First-principles data

compound & symmetry & case & method & remark & max. power factor/τ (T = 300 K) [×10¹⁰ W/(m K² s)] & max. power factor/τ (T = 600 K) [×10¹⁰ W/(m K² s)] & max. power factor/τ (T = 900 K) [×10¹⁰ W/(m K² s)] \\
\hline
SrCa₈Sb₆ & R-3 & holes & r2SCAN+SOC & - & 4.1 & 10 & 16 \\
claudetite (arsenic trioxide) & - & electrons & HSE06+SOC & - & 7.9 & 19 & 28 \\
Bi₃GaO₆ & Cmc2₁ & electrons & HSE06+SOC & - & 5.4 & 12 & 17 \\
SnSb₂Te₄ & R-3m & electrons & HSE06+SOC & - & 19 & 67 & 110 \\
Ti₂Ru₃As₂ & R3m & electrons & HSE06+SOC & - & 16 & 42 & 59 \\
RbV3O8 & P21/m & holes & r2SCAN+SOC & The holes are so heavy that they may hop rather than move in bands, which the calculation assumes & 9.4 & 12 & 14 \\
MgGa2Te4 & I-4 & electrons & r2SCAN+SOC & - & 9.2 & 31 & 54 \\
BaThBr6 & Pmma & electrons & HSE06+SOC & - & 2.6 & 3.1 & 3.0 \\
sodium tetratungstate (Na₂W₄O₁₃) & C2/m & holes & r2SCAN+SOC & - & 10 & 20 & 29 \\
BaIn₂O₄ & Pnma & holes & r2SCAN+SOC & - & 17 & 19 & 18 \\
T-YTaO4 & I41/a & holes & HSE06+SOC & - & 23 & 37 & 39 \\
defect chalcopyrite zinc gallium telluride & I-4 & holes & r2SCAN+SOC & - & 6.1 & 19 & 35 \\